DFT results

| crystal | space group | method | result |
|---|---|---|---|
| K2O3Pb2 | I213 | r2SCAN | unit cell volume 603.1 Å³; number of atoms in the cell 28 |
| F9InNa2Rb3 | P-3m1 | r2SCAN | cell volume V 246.3 Å³; number of formula units Z 1 |
| Bi2Sb4O8Te | P-1 | r2SCAN+D4 | unit-cell volume (15 atoms) 302.7 Å³ |
| Ni2RhSc3Sn3 | P-62m | PET-OMat-S (machine-learned potential) | cell volume V (Z = 1) 165.4 Å³ |